Calculated properties

Compound & Space group & Functional & Result \\
\hline
Cd2 Se3 Zn1 & P3m1, #156 & MACE-MPA-0 (machine-learned potential) & volume of the conventional unit cell (6 atoms) 167.8 Å³ \\
delafossite copper scandium oxide & R$\bar{3}$m, #166 & PBEsol & volume of the conventional unit cell (hexagonal axes, 12 atoms) 151.3 Å³; volume per atom 12.61 Å³ \\
Pd10Au2InBi3 & Pmmm & PET-OMAD-S (machine-learned potential) & volume of the conventional unit cell (16 atoms) 271.0 Å³ \\
Ge1 Sn1 Te3 & R$\bar{3}$, #148 & rVV10 & volume of the conventional unit cell (hexagonal axes, Z = 6) 986.9 Å³ \\
Ga1 In2 P3 & I$\bar{4}$m2, #119 & PET-MAD-S 1.6 (machine-learned potential) & volume of the conventional unit cell (Z = 2) 285.5 Å³ \\
Ca4 O5 Sr1 & C2/m, #12 & r2SCAN0 & volume of the conventional unit cell 286.2 Å³; number of formula units Z 2 \\
As1 Bi3 Ga3 In1 & Amm2, #38 & r²SCAN & volume of the conventional unit cell 497.4 Å³; number of formula units Z 2 \\
SiO2 & P21/c & r²SCAN & volume of the conventional unit cell (24 atoms) 341.7 Å³; volume per atom 14.24 Å³ \\
Nd1 P1 Rh2 & Cmcm, #63 & r²SCAN & volume of the conventional unit cell 284.3 Å³; number of atoms in the cell 16 \\
C6 Ge1 Si5 & P31m, #157 & PBEsol & volume of the conventional unit cell 127.0 Å³; number of atoms in the cell 12 \\
Ni(IO$_3$)$_2$ (nickel diiodate) & P2$_1$, #4 & r²SCAN & volume of the conventional unit cell (18 atoms) 261.2 Å³; volume per atom 14.51 Å³ \\
zinc-blende AlAs & F-43m & PBE & volume of the conventional unit cell 188.7 Å³; number of formula units Z 4 \\
Mg2 Sr1 Y1 & Fm$\bar{3}$m, #225 & PBEsol & volume of the conventional unit cell (Z = 4) 486.9 Å³; volume per atom 30.43 Å³ \\
Sn4Si3C & Pm & GFN1-xTB (tight binding) & volume of the conventional unit cell (8 atoms) 152.7 Å³ \\
Hg1 Te3 Zn2 & Imm2, #44 & Stillinger-Weber (force field) & volume of the conventional unit cell (Z = 2) 360.6 Å³ \\
Bi1 Pb1 Pd1 & P2$_1$3, #198 & r²SCAN & volume of the conventional unit cell (Z = 4) 311.8 Å³ \\
Au1 Ba6 In1 N2 & Cm, #8 & r²SCAN & volume of the conventional unit cell 698.4 Å³; number of formula units Z 2 \\
MgLa2ZrO6 & P21/c & r²SCAN & volume of the conventional unit cell (Z = 2) 265.3 Å³ \\
Ag1 Ca1 Ge1 Ni1 & P4/nmm, #129 & r²SCAN & volume of the conventional unit cell (8 atoms) 157.8 Å³ \\
Mo1 Nb1 S4 & P2/m, #10 & r2SCAN+D3(BJ) & volume of the conventional unit cell 112.6 Å³; number of atoms in the cell 6; volume per atom 18.76 Å³ \\
As4 Ba5 Pd4 & Immm, #71 & r²SCAN & volume of the conventional unit cell 724.9 Å³; number of formula units Z 2 \\
W2MoSi6 & Fmmm & PBE & volume of the conventional unit cell (36 atoms) 491.3 Å³; volume per atom 13.65 Å³ \\
Al3 Ga1 N4 & P3m1, #156 & vdW-DF3-opt2 & volume of the conventional unit cell (8 atoms) 86.71 Å³ \\
Ga1 Na1 Te2 & I4/mcm, #140 & r²SCAN & volume of the conventional unit cell (16 atoms) 466.2 Å³; volume per atom 29.14 Å³ \\
Ag1 Pd2 Sn1 & P4/mmm, #123 & PBEsol & volume of the conventional unit cell (4 atoms) 66.14 Å³ \\
Al3In2NAs4 & Imm2 & PBEsol & volume of the conventional unit cell (20 atoms) 434.4 Å³ \\
Ba1 Pd2 Zn5 & Immm, #71 & r²SCAN & volume of the conventional unit cell (Z = 2) 309.9 Å³ \\
As1 B4 P3 & Amm2, #38 & LDA & volume of the conventional unit cell 188.4 Å³; number of atoms in the cell 16 \\
Bi1 Nb6 Sb1 & Pm$\bar{3}$, #200 & PET-OMAD-S (machine-learned potential) & volume of the conventional unit cell 146.8 Å³; number of atoms in the cell 8; volume per atom 18.35 Å³ \\
Hf1 N1 W1 & P4/nmm, #129 & BEEF-vdW & volume of the conventional unit cell 80.40 Å³; number of formula units Z 2 \\
GaAl2Te3 & C2/m & r2SCAN+rVV10 & volume of the conventional unit cell 751.2 Å³; number of atoms in the cell 24; volume per atom 31.30 Å³ \\
Na2CdSiSe4 & I-42m & HSE06 & volume of the conventional unit cell 450.2 Å³; number of formula units Z 2; volume per atom 28.14 Å³ \\